[r2SCAN+rVV10] tetragonal In4As3Te in No. 121: E above hull = 109 meV atom⁻¹, cohesive energy per atom = 3.06 eV per atom, density of states at the Fermi energy = 0.30 per eV per atom, γ_bare = 5.68 mJ/(mol K²), mass per unit volume = 5.43 g/cm3, ΔHf (incl. SOC) = -0.270 eV per atom
[r2SCAN meta-GGA] orthorhombic TiNb14Mo in No. 65: E above hull = 11 meV atom⁻¹, cohesive energy per atom = 6.28 eV per atom, density of states at the Fermi energy = 1.29 per eV per atom, γ_bare = 48.6 mJ/(mol K²), mass per unit volume = 8.43 g/cm3
[r2SCAN meta-GGA] tetragonal CaNi2Sn2 in No. 139: E above hull = 54 meV atom⁻¹, cohesive energy per atom = 3.94 eV per atom, density of states at the Fermi energy = 0.60 per eV per atom, γ_bare = 7.10 mJ/(mol K²), mass per unit volume = 6.46 g/cm3, ΔHf (incl. SOC) = -0.361 eV per atom
[r2SCAN meta-GGA] orthorhombic Sr3Ag3Zn8 in No. 71: E above hull = 52 meV atom⁻¹, cohesive energy per atom = 2.05 eV per atom, density of states at the Fermi energy = 0.45 per eV per atom, γ_bare = 14.7 mJ/(mol K²), mass per unit volume = 6.43 g/cm3
[r2SCAN meta-GGA] La2MgIr3Si4 in P-4m2: E above hull = 73 meV atom⁻¹, cohesive energy per atom = 5.88 eV per atom, density of states at the Fermi energy = 0.54 per eV per atom, γ_bare = 12.8 mJ/(mol K²), mass per unit volume = 8.95 g/cm3, ΔHf (incl. SOC) = -0.914 eV per atom
[r2SCAN meta-GGA] hexagonal V4SiC2As in No. 187: E above hull = 54 meV atom⁻¹, cohesive energy per atom = 5.76 eV per atom, density of states at the Fermi energy = 0.63 per eV per atom, γ_bare = 11.92 mJ/(mol K²), mass per unit volume = 5.96 g/cm3
[r2SCAN meta-GGA] monoclinic CaFe3Al9 in No. 12: E above hull = 1 meV atom⁻¹, cohesive energy per atom = 3.99 eV per atom, density of states at the Fermi energy = 0.34 per eV per atom, γ_bare = 10.5 mJ/(mol K²), mass per unit volume = 3.77 g/cm3
[r2SCAN meta-GGA] orthorhombic Ca2RhCuIn in No. 44: E above hull = 16 meV atom⁻¹, cohesive energy per atom = 3.61 eV per atom, density of states at the Fermi energy = 0.55 per eV per atom, γ_bare = 6.50 mJ/(mol K²), mass per unit volume = 5.44 g/cm3
[r2SCAN meta-GGA] monoclinic Sc8Hf2Zr in No. 12: E above hull = 88 meV atom⁻¹, cohesive energy per atom = 4.52 eV per atom, density of states at the Fermi energy = 1.13 per eV per atom, γ_bare = 29.4 mJ/(mol K²), mass per unit volume = 5.05 g/cm3, ΔHf (incl. SOC) = 0.081 eV per atom
[r2SCAN meta-GGA] orthorhombic LaCoNb2N4 in No. 63: E above hull = 87 meV atom⁻¹, cohesive energy per atom = 6.19 eV per atom, density of states at the Fermi energy = 0.17 per eV per atom, γ_bare = 3.20 mJ/(mol K²), mass per unit volume = 7.79 g/cm3
[r2SCAN meta-GGA] ErPtZn in Pnma (remark: 4f levels left out): E above hull = 0.0 meV atom⁻¹, density of states at the Fermi energy = 0.43 per eV per atom, γ_bare = 3.00 mJ/(mol K²), mass per unit volume = 12.57 g/cm3, ΔHf (incl. SOC) = -1.073 eV per atom
[r2SCAN meta-GGA] tetragonal Mg5GaSn in No. 123: E above hull = 47 meV atom⁻¹, cohesive energy per atom = 2.23 eV per atom, density of states at the Fermi energy = 0.26 per eV per atom, γ_bare = 4.27 mJ/(mol K²), mass per unit volume = 3.34 g/cm3, ΔHf (incl. SOC) = -0.136 eV per atom
[r2SCAN meta-GGA] monoclinic ScWMo4 in No. 12: E above hull = 41 meV atom⁻¹, cohesive energy per atom = 5.71 eV per atom, density of states at the Fermi energy = 0.63 per eV per atom, γ_bare = 8.88 mJ/(mol K²), mass per unit volume = 10.42 g/cm3, ΔHf (incl. SOC) = 0.043 eV per atom
[r2SCAN meta-GGA] Cu3Te4 in C2/m: E above hull = 72 meV atom⁻¹, cohesive energy per atom = 2.97 eV per atom, density of states at the Fermi energy = 0.52 per eV per atom, γ_bare = 8.54 mJ/(mol K²), mass per unit volume = 6.44 g/cm3, ΔHf (incl. SOC) = -0.005 eV per atom
[r2SCAN+rVV10] V2MoTe6 in C2/m: E above hull = 122 meV atom⁻¹, cohesive energy per atom = 3.78 eV per atom, density of states at the Fermi energy = 0.18 per eV per atom, γ_bare = 3.87 mJ/(mol K²), mass per unit volume = 6.87 g/cm3, ΔHf (incl. SOC) = -0.341 eV per atom
[r2SCAN+rVV10] hexagonal Y6MnBi2 in No. 189: E above hull = 0.0 meV atom⁻¹, cohesive energy per atom = 4.44 eV per atom, density of states at the Fermi energy = 0.30 per eV per atom, γ_bare = 6.39 mJ/(mol K²), mass per unit volume = 6.44 g/cm3, ΔHf (incl. SOC) = -0.572 eV per atom
[r2SCAN meta-GGA] rhombohedral Ca4Au2Ge in No. 166: E above hull = 84 meV atom⁻¹, cohesive energy per atom = 3.44 eV per atom, density of states at the Fermi energy = 0.30 per eV per atom, γ_bare = 4.97 mJ/(mol K²), mass per unit volume = 5.59 g/cm3, ΔHf (incl. SOC) = -0.717 eV per atom
[r2SCAN+rVV10] cubic Cs2PdI6 in No. 225: E above hull = 0.0 meV atom⁻¹, cohesive energy per atom = 2.58 eV per atom, density of states at the Fermi energy = 0.10 per eV per atom, γ_bare = 2.07 mJ/(mol K²), mass per unit volume = 5.23 g/cm3, ΔHf (incl. SOC) = -0.943 eV per atom
[r2SCAN meta-GGA] Ca2Co3As4 in P-4m2: E above hull = 56 meV atom⁻¹, cohesive energy per atom = 3.92 eV per atom, density of states at the Fermi energy = 0.49 per eV per atom, γ_bare = 10.44 mJ/(mol K²), mass per unit volume = 5.88 g/cm3
[r2SCAN+rVV10] tetragonal Ba2Pd4InBi3 in No. 115: E above hull = 47 meV atom⁻¹, cohesive energy per atom = 3.95 eV per atom, density of states at the Fermi energy = 0.56 per eV per atom, γ_bare = 13.3 mJ/(mol K²), mass per unit volume = 9.39 g/cm3, ΔHf (incl. SOC) = -0.670 eV per atom
[r2SCAN meta-GGA] BaAu2Ga3 in P6/mmm: E above hull = 100 meV atom⁻¹, cohesive energy per atom = 3.36 eV per atom, density of states at the Fermi energy = 0.37 per eV per atom, γ_bare = 5.22 mJ/(mol K²), mass per unit volume = 9.57 g/cm3, ΔHf (incl. SOC) = -0.459 eV per atom
[r2SCAN meta-GGA] tetragonal Ti2MoGa in No. 123: E above hull = 11 meV atom⁻¹, cohesive energy per atom = 4.87 eV per atom, density of states at the Fermi energy = 0.58 per eV per atom, γ_bare = 5.52 mJ/(mol K²), mass per unit volume = 6.89 g/cm3
[r2SCAN+U] tetragonal BaLa2Mn2O7 in No. 139: E above hull = 2 meV atom⁻¹, density of states at the Fermi energy = 0.08 per eV per atom, γ_bare = 2.3 mJ/(mol K²), mass per unit volume = 6.57 g/cm3
[r2SCAN+U] trigonal Sr3Mn2TcO9 in No. 164: E above hull = 11 meV atom⁻¹, density of states at the Fermi energy = 0.29 per eV per atom, γ_bare = 10.2 mJ/(mol K²), mass per unit volume = 5.75 g/cm3